With HSE06 hybrid DFT, we obtain for Y4Ag4Se3STe4 (space group Pm) (+3.6% shear strain between [001] and [010]) a nearest-neighbor distance averaged over all atoms of 2.813 Å, a smallest first-neighbour distance of selenium of 2.762 Å and a longest Se–neighbour distance in the first coordination sphere of 3.414 Å. Calculations on the (11-20) surface of Sc4Zr2Tc3Al3 (space group P-3m1) with r2SCAN meta-GGA yield a surface energy per unit area of 1.82 J m-2. With r2SCAN meta-GGA, we obtain for NbGe2 (space group Fddd) a V_zz at the Nb nucleus of 4.98 ×10²¹ V/m², a η of the EFG at Nb of 0.26, a Nb quadrupolar coupling constant C_Q (absolute value) of 38.5 MHz, a frequency of the uppermost Nb NQR line of 6.38 MHz, a V_zz at the Ge nucleus of -11.5 ×10²¹ V/m² and a η of the EFG at Ge of 0.21. With r2SCAN meta-GGA, we obtain for the Ni-Cu-Zn compound Ni9Cu2Zn (space group P4/mmm, no. 123) a ħω_p (intraband, unscreened) of 5.74 eV, a minimum unscreened plasma energy over polarizations of 5.66 eV, an energy of the lowest plasmon mode of 10.91 eV, a −Re(ε)/Im(ε) at a wavelength of 633 nm of 0.67, a solar absorptance of an opaque sample of 29 % and a visible transmittance T_vis at a film thickness of 10 nm of 27 %. Calculations on ordered Hf0.8Ti0.2SSe (space group P3m1, no. 156) (biaxial ε_∥ = +2%, (0001) plane) with r2SCAN+D3(BJ) yield an ε_zz (z normal to the (0001) plane) of -0.930 %. With r2SCAN+U, we obtain for NiIn(BO3)2 (space group P-1, no. 2) an energy above hull (E_hull) of 58 meV/atom and a mass density of 5.14 g/cm3. Calculations on TaAs (tantalum arsenide) (space group I41md, no. 109) (under uniaxial strain of +1% in the [001] direction) with SevenNet-0+D3(BJ) (machine-learned potential) yield a strain energy per atom of 0.624 meV/atom and a longitudinal stress in uniaxial tension (+) or compression (−) of 1.148 GPa. Calculations on rock salt zinc sulfide (-2.4% biaxial strain in (001), no Poisson relaxation) with HSE06 hybrid DFT (remark: doubtful) yield a computed energy band gap of 0.61 eV. As measured, unstrained ZnS (sphalerite, F-43m) has a band gap of 3.6 eV. Calculations on the lead tin selenide Pb5SnSe6 (space group P-3m1, no. 164) with DFT (PBEsol) yield a softest optical mode frequency at q = 0 (negative if unstable) of 29.30 cm-1. Calculations on KSi2N3 (space group Cmc21, no. 36) with r2SCAN meta-GGA yield an electron effective mass m_n* (density of states) of 1.3 m_0, an effective density of states at the conduction band edge at 300 K of 3.6e+19 cm^-3, an energy distance from the lowest conduction band to the next of 0.00 eV, a hole effective mass m_p* of 1.0 m_0, a valence-band density-of-states effective mass of 1.2 m_0 and a N_V (300 K) of 3.5e+19 cm^-3. Calculations on the Mo-Pt-Zn compound MoPt12Zn3 (space group P4/mmm, no. 123) with r2SCAN meta-GGA yield a mean Bader atomic volume of molybdenum of 11.9 Å3, a mean Bader atomic volume of platinum of 16.4 Å3 and a mean Bader atomic volume of zinc of 9.9 Å3. Calculations on the Sr-Pt-Zn compound SrPt2Zn2 (space group P4/nmm, no. 129) with r2SCAN meta-GGA yield a DOS at the Fermi level (SOC included) of 0.23 per eV per atom. With HSEsol, we obtain for HgTe (mercury telluride) (space group F-43m, no. 216) an elastic stiffness constant C33 of 58.8 GPa, an elastic stiffness constant C44 of 23.7 GPa and an elastic stiffness constant C66 of 23.7 GPa. Experimentally, it has a C44 of 21.1 GPa (single crystal). With r2SCAN meta-GGA, we obtain for the lithium lanthanum oxide LiLaO2 (space group P21/c, no. 14) an E_form of -3.04 eV/atom. With r2SCAN meta-GGA, we obtain for the Cr-Mn-Co compound Cr2MnCo (space group Pmmm, no. 47) a Cr–Cr nearest-neighbor distance of 2.51 Å and a shortest Mn–Co distance of 2.51 Å. Calculations on the Pd-Pt-Sn compound Pd2Pt3Sn2 (space group C2/m, no. 12) with r2SCAN meta-GGA yield a number of 5p electrons per tin atom in filled states of 2.5 and an occupied Sn 5p band center relative to the Fermi level of -4.28 eV. Calculations on the Sc-Zr-Cu compound ScZr2Cu3 (space group Cmmm, no. 65) with r2SCAN meta-GGA yield a net magnetization of 0.26 μ_B/atom. With r2SCAN meta-GGA, we obtain for Ti8Sn2Te (space group C2/m) a density of states at the Fermi level of 0.53 per eV per atom. Calculations on the Fe-Au-Al compound Fe3AuAl4 (space group P4/mmm, no. 123) with r2SCAN meta-GGA yield a worst-axis ρ_0λ of 23.5 ×10⁻¹⁶ Ω m² and a transport spin polarization of 38 %. Calculations on ε-Cu15Si4(100) grown on cubic barium sulfide (100) with r2SCAN+rVV10 yield a minimum interfacial distance of 2.25 Å and a potential step due to the interface dipole of 2.16 eV. Calculations on the lanthanum cobalt gallium sulfide La3CoGaS7 (space group P63, no. 173) with DFT (PBEsol) (remark: doubtful) yield a computed maximum gap around the Fermi energy of 0.246 eV. Calculations on As2Se3 (arsenic triselenide) (space group P-31c, no. 163) with r2SCAN+rVV10 yield an E_form of -0.02 eV/atom. As measured, As2Se3 (phase not stated) has a formation enthalpy of -103 kJ/mol (single crystal, 298.15 K, uncertainty 21 kJ/mol, direct synthesis calorimetry). With r2SCAN meta-GGA, we obtain for Ta2Pt2GaAl (space group Pm) a shortest Pt–Al distance of 2.59 Å, a shortest Ta–Pt distance of 2.60 Å and a shortest Pt–Ga distance of 2.61 Å. Calculations on the H_i defect in calcium magnesium selenide CaMgSe2 (space group R-3m, no. 166) (under the most favorable growth conditions for the defect) with r2SCAN with HSE06 band edges yield an E_form at the VBM (q = +1) of 0.68 eV and an E_form at the VBM (q = -1) of 4.02 eV.